First-principles data

WVCr2O8 in Imm2, No. 44; r2SCAN+U; volume of the unit cell (Z = 2) 247.0 Å³; volume per atom 10.29 Å³
AgLi2AsSe4 in Pmn21, No. 31; DFT (r2SCAN); volume of the unit cell (16 atoms) 390.2 Å³
Hg2STe in P3m1; PW91; volume of the unit cell 127.6 Å³; number of atoms in the cell 4; volume per atom 31.90 Å³
Fe6Mn6Zn11O32 in R32, No. 155; r2SCAN+U; volume of the unit cell (hexagonal axes) 1742 Å³; number of formula units Z 3